First-principles data

## La3CoWO6S3 [#176]
DFT (r2SCAN) results
formation energy relative to the convex hull: 0.0 meV atom⁻¹
cohesive energy (E_coh): 6.29 eV per atom
ρ: 6.69 g/cc
energy of formation including the spin-orbit interaction: -2.683 eV per atom

## Y2LuAlS6 [#146]
DFT (r2SCAN) results
remark: without LO-TO splitting
top zone-centre optical mode: 343 cm⁻¹